tetragonal Al2Ba4NaB8O18Br3 in P42nm / r2SCAN+U, at the ground state's structure / estimated energy separation from the Ce³⁺ 5d state to the conduction band minimum 1.63 eV
monoclinic Al3LaCaO7 in P21 / PBEsol, at the ground state's structure / estimated energy separation from the Ce³⁺ 5d state to the conduction band minimum 0.21 eV
orthorhombic La4Na4Cs8H8OF14 in Pmm2 / r2SCAN+U, at the ground state's structure / estimated energy separation from the Ce³⁺ 5d state to the conduction band minimum 0.58 eV
rhombohedral La2CaGeO6 in R-3 / r2SCAN+U, at the ground state's structure / estimated energy separation from the Ce³⁺ 5d state to the conduction band minimum 0.36 eV
monoclinic Al2Mg2Ba2Li2GeSiN8 in C2 / PBEsol, at the ground state's structure / estimated energy separation from the Ce³⁺ 5d state to the conduction band minimum 0.85 eV
orthorhombic Sc3Gd2Rb5O10 in Cmcm / r2SCAN+U, at the ground state's structure / estimated energy separation from the Ce³⁺ 5d state to the conduction band minimum 0.30 eV